DFT results

compound, space group, case, theory, remark, substitution energy [eV]
Be2CuGaS4, I-42m, "Si dopant on a Ga site (Si_Ga), 1 out of 4", r²SCAN, -, 2.60
LaCr6S8, R-3, "P substituting for S (3-fold site), 1 in 16", PET-MAD-S 1.6 (machine-learned potential), -, 1.70
Sb2Se2Te, R3m, "Au dopant on a Sb site (Au_Sb) (next to 6 Se), 1 out of 14", HSE06, doubtful: it includes the strain energy of another functional's geometry, 1.26
Mn8N, Fm-3m, "P dopant on a N site (P_N), 1 out of 4", PBEsol, doubtful, 2.96
CaMg3Al8, P3m1, "Ga substituting for Al (site 4 of 4), 1 in 24", r²SCAN, -, -0.15
HfZr3NbN5, Cm, "O dopant on a N site (O_N) (site 5 of 5), 1 out of 15", OFR2, doubtful: it includes the strain energy of another functional's geometry, -1.29
hexagonal Ga2S3, -, "Sb dopant on a Ga site (Sb_Ga) (site 1 of 2), 1 out of 12", MACE-MPA-0 (machine-learned potential), -, 1.85
Mg8Ga, I4/mmm, "Sn dopant on a Ga site (Sn_Ga), 1 out of 8", PBEsol, -, -0.33